CeSi2 in I41/amd | r2SCAN | shear modulus: 37.7 GPa | Young's modulus: 97.8 GPa | Poisson ratio: 0.30 | density: 5.34 g/cm³ | hydrostatic bulk modulus: 77.0 GPa | universal anisotropy index: 0.50 [measured: density 5.31 g/cm³ (tetragonal, 298 K)]
PON in P1 | r2SCAN | bulk over shear modulus: 0.98 | longitudinal sound speed: 7.07 km/s | transverse sound speed: 4.65 km/s | mean sound speed: 5.09 km/s | Debye temperature: 654 K | minimum lattice thermal conductivity: 1.7 W/(m K)
MgBe₂P₂ in P3̄m1, neutral V_P defect, 45 atoms per supercell | r2SCAN | mean outward shift of the defect site's first shell of neighbours: 0.003 Å | largest shift of a host atom: 0.137 Å
Nb₂S in C2/m | derived from the RPA on formation and cohesion (on r2SCAN's orbitals) | heat of formation per weight by the RPA: 1.005 kJ/g
NaScS₂ in R3̄m | r2SCAN | strongest infrared line: 224 cm-1 | strongest infrared line's intensity: 1787 km/mol | total infrared intensity: 2141 km/mol | highest polar longitudinal frequency: 386 cm-1
AgAu₄Al in Cmmm | r2SCAN | reflectance (450 nm): 57 % | reflectance (550 nm): 75 % | reflectance (633 nm): 80 % | reflectance (650 nm): 81 %
BaZnSe₂ in P4₂/m, In_Zn defect, 1 out of 8 | HSE06 | lattice constant a: 7.343 Å | lattice constant c: 5.400 Å | mean distance from the doped site to its 6 nearest neighbours: 2.751 Å | change in volume per atom: 1.729 %
C4H14Br4N2Pb in P-1, (-111) surface, ending in Br over HBr, from the bulk band edges | HSE06 | surface ionization energy: 6.28 eV
Ga₅P₃Se₃ in Pmm2, Se_Ga defect, 2h site at (0.5, 0.16, 0.5) | r2SCAN with HSE06 band edges (remark: further charges may be stable) | unpaired electrons (charge +1): 0.00 | unpaired electrons (charge 0): 1 | unpaired electrons (charge -1): 0.00 | unpaired electrons (charge -3): 0.00
BeP2 in P21/c, at 2.5 GPa | SevenNet-l3i5+D3(BJ) (machine-learned potential) | volume: 15.2 Å³/atom
Ca₂SnS₄ in Cmmm, at a temperature of 300 K | r2SCAN+rVV10 | lattice thermal conductivity within one 100 nm grain (a): 3.5 W/(m K) | lattice thermal conductivity within one 100 nm grain (b): 3.0 W/(m K) | lattice thermal conductivity within one 100 nm grain (c): 6.2 W/(m K)
Ta2WTe2Se4 in P3m1 | r2SCAN+rVV10 | volume: 24.1 Å³/atom